Simulation summary

With r2SCAN+rVV10, we obtain for Ti2O(PO4)2·2H2O (space group P-1) a magnetic moment of 0.00 μB/formula unit. With r2SCAN, we obtain for Th2IrGe2 (space group C2/m) a magnetic moment of 0.00 μB per formula unit. With r2SCAN, we obtain for BaBr2·2H2O (space group I4mm) a net moment of 0.00 μB/formula unit. Calculations on Ti2TcO6 (space group P21/c) with r2SCAN+U yield a net magnetic moment of 0.00 μB per formula unit. Calculations on Ag3Sn (space group I4/mmm) with r2SCAN yield a net moment per formula unit of 0.00 μB. Calculations on GaAl2As3 (space group P3m1) with r2SCAN yield a net moment of 0.00 μB/formula unit. Calculations on RuNi4 (space group R-3m) with PBEsol (remark: doubtful; another spin order may be lower) yield a net magnetic moment of 1.87 μB per formula unit. Calculations on RbFeF6 (space group R-3m) with r2SCAN+SOC (remark: another spin order may be lower) yield a magnetic moment of 3.00 μB per formula unit. With r2SCAN, we obtain for Ga2Si2O7 (space group P-1) a net magnetic moment of 0.00 μB/formula unit. With r2SCAN, we obtain for TaSbO4 (space group P-1) a total spin moment per formula unit of 0.00 μB. Calculations on Co2PdNi3 (space group P3m1) with PBEsol (remark: another spin order may be lower) yield a total magnetic moment of 5.63 μB per formula unit. Calculations on Ba16O15(O2) (space group I4/mmm) with r2SCAN yield a total spin moment of 0.00 μB/formula unit. With r2SCAN+U, we obtain for HfV3O8 (space group Pca21) (remark: the magnetic order is undecided) a total magnetic moment of 3.0 μB/formula unit. With WC, we obtain for Zr2MnB4 (space group Immm) (remark: another spin order may be lower) a total magnetic moment per formula unit of 2.00 μB. Calculations on NiI2 (space group P-3m1) with r2SCAN+rVV10 yield a total magnetization per formula unit of 0.00 Bohr magnetons. With r2SCAN+rVV10, we obtain for Cs4SnF6 (space group Cm) a magnetic moment of 0.00 μB per formula unit. With WC, we obtain for LaVO3 (space group Pm-3m) (remark: not the ground state; doubtful) a magnetic moment of 0.54 μB/formula unit. With HSE06, we obtain for Pb4TiO10 (space group P-1) a total magnetic moment of 0.00 μB per formula unit. Calculations on layered perovskite K2MnF4 with PBEsol+U yield a total magnetic moment per formula unit of 0.00 μB. Calculations on Li3MgTaO5 (space group Cm) with r2SCAN yield a magnetic moment per formula unit of 0.00 μB. Calculations on Li3NbS4 (space group P-43m) with r2SCAN+rVV10 yield a net magnetic moment of 0.00 μB per formula unit. Calculations on ScAlTeS2 (space group P-3m1) with HSE06+D3 yield a net moment per formula unit of 0.00 μB. Calculations on FeGe2 (space group I4/mcm) with r2SCANh (remark: in its own antiferromagnetic order) yield a magnetic moment per formula unit of 0.00 μB. With r2SCAN, we obtain for Cs3Ti2ON3 (space group Pnma) a total magnetization per formula unit of 0.00 Bohr magnetons. Calculations on NdRh3B2 (space group P6/mmm) with r2SCAN+rVV10 (remark: 4f moments left out) yield a total spin moment per formula unit of 0.00 μB. With r2SCAN, we obtain for Hf4Zr2TlPbB10 (space group P3m1) a total magnetization per formula unit of 0.00 Bohr magnetons. With r2SCAN, we obtain for ErAuPb (space group F-43m) (remark: 4f moments left out) a total magnetic moment of 0.00 μB per formula unit. With r2SCAN+rVV10, we obtain for AsTeSe4 (space group C2/m) a total spin moment of 0.00 μB per formula unit. With LDA, we obtain for Co2Ni3Pt5Cu6 (space group P1) (remark: another spin order may be lower) a total spin moment per formula unit of 5.12 μB. With r2SCAN+U, we obtain for SrCaFe2O6 (space group Imm2) a net magnetic moment of 8.0 μB/formula unit. Calculations on Li5MnO4 (space group Aea2) with PBE+U yield a total spin moment of 4.0 μB/formula unit. Calculations on MgV3O6 (space group R3) with r2SCAN+rVV10 yield a magnetic moment of 5.0 μB/formula unit.